Computed values

Calculations on LaCu$_2$O$_4$ (space group C2/c) with GW (G0W0@r2SCAN) yield a quasiparticle renormalization factor Z at the VBM of 0.66 and a CBM quasiparticle weight Z of 0.66.

Calculations on AgInSeS (space group I2$_1$2$_1$2$_1$) with GW (G0W0@r2SCAN) yield a quasiparticle renormalization factor Z at the VBM of 0.75 and a CBM quasiparticle weight Z of 0.79.

Calculations on BaCu2GeS4 (space group P3121) with GW (G0W0@r2SCAN) yield a quasiparticle renormalization factor Z at the VBM of 0.71 and a CBM quasiparticle weight Z of 0.78.

With GW (G0W0@HSE06), we obtain for CaAgBi (space group P6$_3$mc) a quasiparticle renormalization factor Z at the VBM of 0.73 and a CBM quasiparticle weight Z of 0.72.